Calculated properties

We ran r²SCAN+U+rVV10 on CsV2Cl8 (C2/m) and found that its conventional cell volume (Z = 2) is 691.0 Å³.

When RuThSiN (P4/nmm, #129) is calculated with r²SCAN, the conventional cell volume (8 atoms) is 141.9 Å³.

We ran GFN1-xTB (tight binding) on SnGe$_{8}$C (R3m, #160) and found that its unit cell volume (hexagonal axes) is 680.8 Å³ and its number of formula units Z is 3.

When RbTlPbO2 (P21/c) is calculated with r²SCAN+rVV10, the unit cell volume (Z = 4) is 434.8 Å³ and the volume per atom is 21.74 Å³.

We ran PET-OMat-S (machine-learned potential) on TaSiCSn (Pmm2, #25) and found that its unit-cell volume (Z = 1) is 68.41 Å³.

We ran r²SCAN on Ga$_{6}$Mg$_{5}$ (Cmmm, #65) and found that its unit cell volume (22 atoms) is 432.7 Å³.

We ran GGA-PBE on Ba$_{2}$RbBr$_{5}$ (I4/mcm, #140) and found that its volume of the conventional unit cell (Z = 4) is 1231 Å³.

We ran r²SCAN+rVV10 on scheelite-type ZnCaF$_{4}$ and found that its unit cell volume (Z = 4) is 298.8 Å³.

When Cs3CuO3 (Pbca) is calculated with r²SCAN+U, the volume of the conventional unit cell is 1266 Å³ and the number of formula units Z is 8.

We ran HSE06+D3 on LiCaSb (Pnma) and found that its volume of the conventional unit cell is 271.1 Å³, its number of atoms in the cell is 12 and its volume per atom is 22.59 Å³.

We ran GGA-PBEsol on reidite (ZrSiO4) (I41/a) and found that its unit cell volume is 234.8 Å³ and its number of atoms in the cell is 24.

We ran r²SCAN+U+rVV10 on Cu(CO)(BF4) (R3m) and found that its unit cell volume (hexagonal axes, Z = 3) is 380.6 Å³.

We ran PET-OMat-S (machine-learned potential) on Al$_{6}$Ir$_{4}$NbTa (I4/mmm, #139) and found that its conventional cell volume (24 atoms) is 354.3 Å³.

When Al2ScCd (I4/mmm) is calculated with GGA-PBEsol, the cell volume is 292.8 Å³ and the number of atoms in the cell is 16.

When IrSbS (Pmn2$_{1}$, #31) is calculated with r²SCAN, the unit cell volume is 116.5 Å³ and the number of formula units Z is 2.

When KNa2BN2 (I4/mmm) is calculated with GGA-PBE, the volume of the conventional unit cell is 188.2 Å³ and the number of formula units Z is 2.

When Zn$_{2}$Sn$_{2}$AsBiSb$_{2}$ (C2, #5) is calculated with r²SCAN, the volume of the conventional unit cell (Z = 2) is 489.3 Å³.

We ran PBE+D3(BJ) on NbWS$_{2}$Se$_{2}$ (P$\bar{6}$m2, #187) and found that its conventional cell volume is 115.2 Å³ and its number of formula units Z is 1.

When Hg$_{3}$Ca$_{3}$As$_{2}$Sb (P$\bar{6}$2m, #189) is calculated with GGA-PBEsol, the unit cell volume is 222.8 Å³ and the number of formula units Z is 1.

When Fe$_{3}$CoLi$_{4}$O$_{8}$ (P$\bar{4}$m2, #115) is calculated with r²SCAN+U, the unit cell volume is 141.3 Å³ and the number of atoms in the cell is 16.

We ran HSE on Li2TlCl3 (P-4m2) and found that its unit cell volume (6 atoms) is 141.3 Å³.

When rock-salt CdTe (Fm-3m) is calculated with PET-MAD-S 1.6 (machine-learned potential), the cell volume is 225.8 Å³ and the number of atoms in the cell is 8.

When CsCP (R3m, #160) is calculated with HISS+SOC, the unit-cell volume (hexagonal axes, Z = 3) is 373.6 Å³.

We ran vdW-DF-cx on Al$_{2}$Mn$_{3}$Si$_{3}$O$_{12}$ garnet and found that its unit cell volume (160 atoms) is 1576 Å³ and its volume per atom is 9.850 Å³.

When NbTaCN (R3m, #160) is calculated with MACE-MPA-0 (machine-learned potential), the conventional cell volume (hexagonal axes) is 133.9 Å³ and the number of formula units Z is 3.

We ran r²SCAN+U on PuLiCs$_{2}$Cl$_{6}$ (Fm$\bar{3}$m, #225) and found that its cell volume (Z = 4) is 1201 Å³.

When Ge4Si (C2/m) is calculated with rev-vdW-DF2, the volume of the unit cell is 465.9 Å³ and the number of atoms in the cell is 20.

We ran r²SCAN+rVV10 on CdAuKPo$_{2}$ (I$\bar{4}$m2, #119) and found that its unit-cell volume (10 atoms) is 315.1 Å³.

When NbZr$_{2}$Sb (P4/mmm, #123) is calculated with N12, the cell volume V is 81.41 Å³ and the number of atoms in the cell is 4.

We ran rev-vdW-DF2 on HfSnO$_{3}$ (R$\bar{3}$, #148) and found that its conventional cell volume (hexagonal axes, 30 atoms) is 517.3 Å³.

When GaAl4 (I4/mmm) is calculated with r²SCAN, the cell volume V is 161.5 Å³, the number of formula units Z is 2 and the volume per atom is 16.15 Å³.

We ran GGA-PBE on WTaSi4 (Cmmm) and found that its cell volume is 170.3 Å³, its number of formula units Z is 2 and its volume per atom is 14.19 Å³.